compound	space group	theory	αe	polaronic binding energy of a conduction electron [meV]	electron polaron mass [m0]	average longitudinal optical (LO) phonon energy [meV]
SrBiO3	R-3	r2SCAN meta-GGA	1.41	62	0.48	43